DFT results

crystal & space group & experimental value & theory & remark & result \\
\hline
tetragonal Li$_{6}$Po$_{2}$Se & I4/mmm & - & r2SCAN & - & d$_{NN}$(Li–Se) 2.71 angstrom; d$_{NN}$(Li–Po) 2.85 angstrom \\
trigonal cobalt(II) fluorosulfate & P$\bar{3}$ & - & r2SCAN+U+rVV10 & - & first-order pressure coefficient of the electronic gap 3.9 meV/GPa; calculated volumetric deformation potential of the energy gap -0.09 eV; calculated dE_g^dir/d ln V 0.17 eV; logarithmic volume derivative of the magnetic moment 0.00; K 23.5 GPa \\
amorphous Mg50Si50 oxynitride with 40% N & - & - & r2SCAN+rVV10 & a learned potential made the glass; this method failed its lab check; its conductivities tend to be low & AF thermal conductivity at 600 K 1.47 W m⁻¹ K⁻¹ \\
bromargyrite (silver(I) bromide) & - & a = 5.76 Å & rVV10 & - & lattice parameter a 5.843 angstrom \\